Within r2SCAN, RbBiO3 in R-3 is found to have a formation enthalpy of -1.26 eV atom⁻¹. Within r2SCAN, NaCu(IO3)3 in P-1 is found to have an electron effective mass m_e* (15° off the b-axis) of 12 m_e. Within r2SCAN, CrNiRuGa in F-43m is found to have a total magnetic moment per atom of 0.76 μB per atom. Within r2SCAN, Mg2Pt2Zn3 in C2/m is found to have a L* (CIELAB colour) of 79, a CIELAB a* of 0.00, a b* value of 0.00 and a chroma (C*_ab) of 1.